First-principles data

| compound | symmetry | method | remark | result |
|---|---|---|---|---|
| glassy cobalt-niobium-tungsten (69 at.% Co, 17 at.% Nb and 14 at.% W) | - | r²SCAN | a learned potential made the glass | density 10.7 g/cm³ |
| V2InC | P63/mmc | G0W0 from r2SCAN | - | lifetime of electrons at 2 eV by G0W0 2.69 fs; inelastic mean free path of electrons at 2 eV by G0W0 0.5 nm; inelastic mean free path of electrons at 5 eV by G0W0 0.5 nm; lifetime of holes at 2 eV by G0W0 5.8 fs; inelastic mean free path of holes at 2 eV by G0W0 1.4 nm |
| Sr2Bi2O7 | Imma | G0W0 from r2SCAN (with r2SCAN's spin-orbit coupling added) | - | computed least direct gap by G0W0 with spin-orbit coupling 2.18 eV; computed excess of the least direct gap over the band gap by G0W0 with spin-orbit coupling 0.17 eV |
| orthorhombic titanium niobium nitride (Ti2NbN3) | Immm | HSE06 | - | computed band gap 0.00 eV |